Calculated properties

Within r2SCAN+rVV10, hexagonal HgSe (mercury(II) selenide) (space group #176) is found to have an energy above the convex hull of 121 meV per atom, an E_coh of 1.86 eV atom⁻¹, a density of states at the Fermi level of 0.008 per eV per atom, a γ_bare of 0.038 mJ/(mol K²), a ρ of 6.71 g cm⁻³ and a formation enthalpy with spin-orbit coupling of -0.145 eV atom⁻¹. When HgSe (F-43m) is measured, the cohesive energy is 80 kcal/mol, or 1.73 eV per atom. When HgSe (sphalerite, F-43m) is measured, the density is 8.25 g/cm³ and the formation enthalpy is -58.6 kJ/mol.

Within r²SCAN, Pd8In2S (space group Immm) is found to have an energy above the convex hull of 49 meV per atom, an E_coh of 4.10 eV atom⁻¹, a density of states at the Fermi level of 0.45 per eV per atom, a γ_bare of 11.7 mJ/(mol K²) and a ρ of 10.5 g cm⁻³.

Within PBEsol+DMFT, orthorhombic Mo3 N1 P1 (space group #63) (cell parameters taken from Cr3NP) is found to have a Sommerfeld coefficient γ of 7.205 mJ/(mol K²).

Within r²SCAN, cubic Co1 Ga1 Ir1 Ti1 (space group #216) is found to have an energy above the convex hull of 0.0 meV per atom, an E_coh of 5.57 eV atom⁻¹, a density of states at the Fermi level of 0.30 per eV per atom, a γ_bare of 2.88 mJ/(mol K²), a ρ of 11.33 g cm⁻³ and a formation enthalpy with spin-orbit coupling of -0.717 eV atom⁻¹.

rhombohedral Te4 V1 W1 (space group #160) (cell parameters taken from WMoTe4) was studied in PBEsol+DMFT, where its Sommerfeld coefficient γ equals 19.344 mJ/(mol K²).

Within PBEsol+DMFT, tetragonal Ni1 V1 (space group #123) is found to have a Sommerfeld coefficient γ of 6.310 mJ/(mol K²).

Within r²SCAN, BaPdZnAl (space group R3m) is found to have an energy above the convex hull of 52 meV per atom, an E_coh of 3.32 eV atom⁻¹, a density of states at the Fermi level of 0.65 per eV per atom, a γ_bare of 6.12 mJ/(mol K²) and a ρ of 5.61 g cm⁻³.

tetragonal Ca1 P2 Rh2 (space group #139) was studied in r²SCAN, where its heat capacity at constant volume (50 K) equals 21.5 J/(mol K), its heat capacity at constant volume (100 K) equals 63.0 J/(mol K), its heat capacity at constant volume (200 K) equals 101.5 J/(mol K), its heat capacity at constant volume (298 K) equals 113.0 J/(mol K), its heat capacity at constant volume (600 K) equals 121.5 J/(mol K) and its heat capacity at constant volume (1000 K) equals 123.5 J/(mol K).